compound & space group & functional & MLIP-relaxed volume [Å³/atom] & ML-potential energy of formation for structures optimised with the same potential [eV atom⁻¹] & MLIP energy above competing phases (MLIP-relaxed structures) [meV atom⁻¹] \\
\hline
GeNbTe2 & P2_1/c & the learned potential PET-MAD, at its own relaxed structure and not DFT's & 27.12 & -0.164 & 318 \\
YCu2Si & P6_3/mmc & the learned potential PET-MAD, at its own relaxed structure and not DFT's & 15.72 & -0.387 & 174 \\